Computed values

Compound  Symmetry  Case  Functional  Remark  Result
B2Ru2Y  I4/mmm  -  r2SCAN  -  DOS at EF 0.37 per eV per atom
Ga3In2S2  R-3m  -  PBEsol  -  N(E) within ~0.2 eV of EF 0.319 states/eV per atom
EuPb2Bi  P4/mmm  -  r2SCAN+rVV10  -  average volume per atom 29.9 Å^3/atom
KCu4P3  R-3m  -  r2SCAN  -  calculated bandgap energy 0.00 eV
Al3Fe4V2  P-3m1  -  r2SCAN  -  DOS at EF 0.46 per eV per atom
ordered SnS0.2Te0.8  R-3m  -  N12  -  average volume per atom 29.8 Å^3/atom
AgF6RbTi  P312  -  r2SCAN  -  mean Rb Bader volume 27.9 Å3; mean Ag Bader volume 21.7 Å3; mean Ti Bader volume 6.5 Å3; mean F Bader volume 16.8 Å3
F8Zn2Zr  C2/m  (001) face, 12.8 Å thick layer  HSE06  -  calculated lowest direct bandgap 7.117 eV
BrO4Y3  Cmcm  oxygen self-interstitial (O_i), in the growth regime where the defect forms most readily  r2SCAN with HSE06 band edges  further charges may be stable  defect formation energy at mid-gap 2.16 eV
Cd2S2SeSn  P3m1  -  HSE06  -  average volume per atom 22.6 Å^3/atom
CaLa2Rh4As3  P-4m2  -  r2SCAN  -  NN Rh–As separation 2.40 angstrom; NN Ca–Rh separation 2.85 angstrom; NN La–Rh separation 3.11 angstrom
La2Zn2AsSbO2  P4mm  -  PBEsol  -  G_VRH 31.27 GPa; Young's modulus (Voigt–Reuss–Hill average) 81.78 GPa; c11 155.0 GPa; c12 42.70 GPa; c13 44.77 GPa; c33 86.26 GPa
Br5HfIRu  Cm  -  HSE06+BSE  -  excitation energy of the lowest-lying bright excitonic state 2.333 eV
Mn3NRu  Pmmm  -  r2SCAN  -  fractional change in magnetic moment per fractional change in volume 1.01; inverse volume compressibility 145 GPa
yttrium molybdate  P-421m  oxygen vacancy (VO), 8f site at (0.04, 0.81, 0.1), most favorable growth conditions for the defect  r2SCAN with HSE06 band edges  further charges may be stable  defect formation energy at the valence band maximum (q = +2) -4.46 eV; defect formation energy at the valence band maximum (q = +1) -1.14 eV; defect formation energy at the valence band maximum (q = 0) 2.88 eV
monolayer MoSe2 on a Tl (0001) electrode  -  -  r2SCAN+rVV10 with HSE06 band edges  this method failed a lab check: a barrier's change between two contacts, against spectra  Schottky barrier height for electrons 0.335 eV; Schottky barrier height for holes 1.47 eV
LaNi2Al  P63/mmc  -  r2SCAN  -  unscreened free-electron (Drude) plasma energy 4.46 eV; lowest principal unscreened plasma frequency 3.57 eV; energy of the lowest plasmon mode 12.42 eV; Q_LSP (−ε′/ε″) at 633 nm 0.16; fraction of incident sunlight absorbed by an opaque specimen 40 %; luminous transmittance of a 10 nm thick film 29 %
ordered Ta0.5Nb0.5Mo7  Cmmm  -  r2SCAN  -  optical reflectivity R at 450 nm 59 %; optical reflectivity R at 550 nm 59 %; optical reflectivity R at 633 nm 60 %; optical reflectivity R at 650 nm 60 %
cubic AlH6K2Li  -  pressure: 3 GPa  r2SCAN  -  εs 7.7
AsMnNi  Pnma  -  G0W0 from PBEsol  -  τe at 2 eV (G₀W₀, PBEsol starting point) 2.0 fs; electron inelastic mean free path at 2 eV (G0W0 on top of PBEsol) 0.4 nm; electron inelastic mean free path at 5 eV (G0W0 on top of PBEsol) 0.9 nm; hole lifetime at 2 eV (G0W0 on PBEsol) 4.5 fs; hot-hole inelastic scattering length at 2 eV by G0W0 starting from PBEsol 0.4 nm; λ_maj/λ_min for 2 eV electrons (G0W0/PBEsol) 8.8
FeCo3  Fm-3m  -  r2SCAN  -  imaginary part of the interband dielectric function at 0.5 eV 14; imaginary part of the interband dielectric function at 0.75 eV 12; imaginary part of the interband dielectric function at 1 eV 7.1; imaginary part of the interband dielectric function at 1.25 eV 6.0; imaginary part of the interband dielectric function at 1.5 eV 11; imaginary part of the interband dielectric function at 2 eV 17
K2RuOF4  Pbam  -  r2SCAN  -  EFG tensor eigenvalue Vzz for K 1.49 ×10²¹ V/m²; asymmetry parameter η of the K EFG tensor 0.80; absolute value of the nuclear quadrupole coupling constant of potassium 2.18 MHz; max. NQR freq. (K) 1.20 MHz; EFG tensor eigenvalue Vzz for Ru 1.85 ×10²¹ V/m²; asymmetry parameter η of the Ru EFG tensor 0.33
Fr2AsOF5  I4mm  at 6 GPa  HSE06  -  lattice parameter a 5.988 angstrom; c 9.136 angstrom; calculated density 6.407 g cm⁻³; average nearest-neighbour interatomic distance 2.035 angstrom; largest As–ligand distance in the first coordination shell 1.796 angstrom; change in cell volume -19.76 %
LiNbO3-type zinc metatitanate  R3c  oxygen vacancy (VO)  DD-RSH-CAM  further charges may be stable  (0/+2) defect level above the top of the valence band 4.06 eV; (0/+2) defect level below the bottom of the conduction band 1.62 eV; (−1/0) defect level above the top of the valence band 4.32 eV